{"formula": "Rb2ThCl8", "sg": "#12", "xc": "r²SCAN+rVV10", "density-of-states mass of conduction electrons [m0]": 17, "NC (300 K) [cm^-3]": 1.7e+21, "splitting between the lowest and second-lowest conduction bands [eV]": 1.55, "mh* [m0]": 4.1, "valence band DOS mass [m0]": 3.7, "effective valence band density of states (300 K) [cm^-3]": 1.8e+20}